First-principles data

At the r2SCAN level, lead titanium vanadium oxide (PbTi₂VO₇) (space group P2₁/m) (remark: another spin order may be lower) shows a total spin moment per formula unit of 1.00 μB.

According to r2SCAN, Re2CoGa (space group Fm-3m) (remark: another spin order may be lower) has a total spin moment per formula unit of 1.57 μB.

At the r2SCAN level, scandium titanium carbide (Sc₄Ti₂C₅) (space group C2/m) shows a total spin moment per formula unit of 0.00 μB.

At the HSE06 level, bismuth aluminum oxide (BiAlO₃) (space group Pnma) shows a total spin moment per formula unit of 0.00 μB.

At the LDA level, ZrMn6GaPb5 (space group P-6m2) (remark: not the ground state) shows a total spin moment per formula unit of 13.54 μB.

According to r2SCAN, Ca3Ag4Si3 (space group P4/mmm) has a total spin moment per formula unit of 0.00 μB.

At the r2SCAN+U level, manganese titanium oxide (Mn₂TiO₆) (space group P4₂/mnm) shows a total spin moment per formula unit of 0.00 μB.

At the PBE level, Li4SrTe3 (space group R-3m) shows a total spin moment per formula unit of 0.00 μB.

According to PBE, Nb₂FeAlBa₄O₁₂ (space group Amm2) (remark: another spin order may be lower) has a total spin moment per formula unit of 5.00 μB.

At the r2SCAN level, Al₄Si₃O₁₂ (space group P1̄) shows a total spin moment per formula unit of 0.00 μB.

According to r2SCAN, Ni₂NbAl intermetallic (space group Fm3̄m) has a total spin moment per formula unit of 0.00 μB.

At the r2SCAN+U level, cerium indium protactinium oxide (CeInPaO₆) (space group Cmcm) shows a total spin moment per formula unit of 0.00 μB.

At the r2SCAN level, Fe₅Ga₃ intermetallic (space group Cmmm) shows a total spin moment per formula unit of 13.07 μB.

At the HSE12s level, Ru₂Co₂NiAl₅ intermetallic (space group Amm2) (remark: another spin order may be lower) shows a total spin moment per formula unit of 2.80 μB.

According to r2SCAN+rVV10, praseodymium beryllium nitride (PrBeN) (space group Cmcm) (remark: 4f moments left out) has a total spin moment per formula unit of 0.00 μB.

According to r2SCAN+U, CrGeSbO₆ (space group P4₂nm) has a total spin moment per formula unit of 0.00 μB.

According to r2SCAN+rVV10, Cs₅P₂Br₂ (space group Cmce) has a total spin moment per formula unit of 1.00 μB.

At the r2SCAN level, Pt2Pd2Fe5 (space group C2/m) (remark: another spin order may be lower) shows a total spin moment per formula unit of 16.93 μB.

According to MS-PBEl, MnFeInGa intermetallic (space group Pmmm) (remark: another spin order may be lower) has a total spin moment per formula unit of 5.41 μB.

At the r2SCAN+rVV10 level, K2BaUSe4 (space group P2/m) shows a total spin moment per formula unit of 2.0 μB.

At the r2SCAN level, strontium zinc silicide (Sr₄Zn₃Si) (space group Pmm2) shows a total spin moment per formula unit of 0.00 μB.

According to r2SCAN+rVV10, magnesium platinum bromide (MgPtBr₆) (space group Pnn2) has a total spin moment per formula unit of 0.00 μB.

At the r2SCAN+rVV10 level, TeO3 (space group P321) shows a total spin moment per formula unit of 0.00 μB.

According to TASK, ZrNbMn₄ intermetallic (space group P3̄m1) (remark: another spin order may be lower) has a total spin moment per formula unit of 10.26 μB.

According to r2SCAN, cobalt zirconium antimonide (Co₂ZrSb) (space group Fm3̄m) has a total spin moment per formula unit of 2.9 μB.

According to r2SCAN, Sr2InCl3F2 (space group I4/mmm) has a total spin moment per formula unit of 0.00 μB.

At the r2SCAN level, β-TaLi₃O₄ (space group C2/c) shows a total spin moment per formula unit of 0.00 μB.

At the r2SCAN level, La2CrFeO6 (space group P21/c) shows a total spin moment per formula unit of 8.0 μB.

According to PBEsol+SOC, bismuth vanadium aluminum oxide (Bi₂VAlO₆) (space group P4/mmm) (remark: another spin order may be lower) has a total spin moment per formula unit of 1.54 μB.

At the optPBE-vdW level, magnesium nickel oxide (MgNi₂O₃) (space group C2/c) (remark: not the ground state) shows a total spin moment per formula unit of 3.88 μB.

According to r2SCAN, TaCrMn intermetallic (space group Imma) has a total spin moment per formula unit of 0.00 μB.

At the HSE06 level, trigonal InNa₃Cl₆ (space group P3̄1c) shows a total spin moment per formula unit of 0.00 μB.